Calculated properties

formula, space group, method, ΔEf [eV per atom]
BaInAlSe4, I222, r2SCAN+rVV10, -1.4
LiIn2AlF6, "Fm-3m, #225", r²SCAN, -2.9